Computed values

Br5Eu4P (C2/m) by r2SCAN+rVV10 -> unit cell volume 655.2 Å³, number of formula units Z 2
Ba2SrCa (Cmm2) by rev-vdW-DF2 -> volume of the unit cell 423.6 Å³, number of atoms in the cell 8
TaZrMo4 (F-43m) by MACE-MPA-0 (machine-learned potential) -> cell volume V (24 atoms) 421.6 Å³
AuTl2 (I4/mcm) by SevenNet-0 (machine-learned potential) -> unit cell volume 322.0 Å³, number of formula units Z 4
Cd4Pb4S7Se (P3m1) by DFT (r2SCAN) -> unit-cell volume (16 atoms) 485.7 Å³
CrFeO4Zn spinel (Imma) by r2SCAN+rVV10 -> unit cell volume (Z = 4) 290.9 Å³, volume per atom 10.39 Å³
HgMgSe2Te2Zn2 (C2) by DFT (r2SCAN) -> unit cell volume (16 atoms) 450.6 Å³
AgGeLiO2 (Cm) by DFT (r2SCAN) -> cell volume (Z = 30) 1702 Å³
Ti2VAu (P42/mmc) by hybrid DFT (HSE06) -> conventional cell volume 124.0 Å³, number of atoms in the cell 8
As2PRu3 (Pnma) by DFT-PBEsol -> volume of the unit cell (Z = 4) 344.9 Å³
Ta2O3(TeO3)2 (P21/c) by hybrid DFT (HSE06) -> volume of the conventional unit cell 786.2 Å³, number of formula units Z 4
C6H14Cl4CoP2 (P21/c) by SevenNet-0+D3(BJ) (machine-learned potential) -> cell volume V 1209 Å³, number of atoms in the cell 108
Al2LaO6Y (P-3m1) by DFT (r2SCAN) -> volume of the conventional unit cell 126.0 Å³, number of formula units Z 1
CaO4S (Pmn21) by DFT-PBE -> volume of the unit cell (12 atoms) 163.5 Å³, volume per atom 13.62 Å³
F8Rb2Sn (C2/m) by DFT (r2SCAN) -> unit cell volume 404.8 Å³, number of formula units Z 2, volume per atom 18.40 Å³
N4S3SeSr10 (P1) by r2SCAN+D3(BJ) -> unit cell volume (18 atoms) 451.3 Å³
Ge2I6Zn (Cm) by DFT (r2SCAN) -> unit-cell volume (Z = 2) 686.7 Å³
BaCl2O4 (C2/m) by r2SCAN+rVV10 -> volume of the conventional unit cell (Z = 2) 231.7 Å³
AuCuNb2Si4 (P-4m2) by DFT-PBEsol -> unit cell volume (Z = 1) 116.6 Å³
CSi3 (C2) by DFT-PBE -> cell volume 241.6 Å³, number of atoms in the cell 16, volume per atom 15.10 Å³
CGd2O7Si (P-1) by DFT (r2SCAN) -> cell volume 259.4 Å³, number of atoms in the cell 22, volume per atom 11.79 Å³
AgMg2Te3Tl (P3m1) by DFT (r2SCAN) -> conventional cell volume (Z = 1) 225.7 Å³
CdPb6Se7 (I4/mmm) by PET-OMat-S (machine-learned potential) -> volume of the conventional unit cell (Z = 2) 818.9 Å³
AsMgNa (P4/nmm) by r2SCAN+rVV10 -> conventional cell volume (Z = 2) 135.8 Å³, volume per atom 22.63 Å³